{"formula": "Fe5Pt4Mn", "sg": "P4/mmm", "xc": "PET-OMat-S (machine-learned potential)", "remark": "without LO-TO splitting", "highest phonon wavenumber at q = 0 (without LO–TO splitting) [1/cm]": 251}